Y₃ZnCd₂In₆ [C2/m, No. 12] was studied in LDA (remark: doubtful: it includes the strain energy of another functional's geometry), where its mixing energy relative to YZnIn₂ and YCdIn₂ in the P4/mmm structure equals 3.054 meV per atom.